DFT results

Formula; Symmetry; Method; Result
Mo-Ru compound Mo2Ru3; P3m1, trigonal; MACE-MPA-0 (machine-learned potential); unit cell volume (10 atoms) 146.5 Å³
rhenium silicide (Re2Si); I4/mmm, tetragonal; DFT-PBE; "unit cell volume 81.92 Å³; number of atoms in the cell 6"